Calculated properties

HISS run on MgYPt4Al2, (11-20)-oriented slab, about 9 Å thick (on the ordered crystal's own axes), with Cd for the outermost Mg finished: calculated energy gap = 0.0 eV
r²SCAN run on Ti3Ta2NbCu3Ru3 [Cmm2] (remark: without LO-TO splitting) finished: highest phonon wavenumber at q = 0 (without LO–TO splitting) = 292 cm⁻¹
G0W0 from r2SCAN run on double perovskite La2NiRuO6, start: r²SCAN finished: CBM spin splitting (G0W0, r²SCAN starting point) = 1.02 eV, exchange splitting of the valence band maximum from G₀W₀ on top of r²SCAN = 0.54 eV
r²SCAN run on Ti4C3Bi [R-3m] finished: ΔEf = -0.8 eV atom⁻¹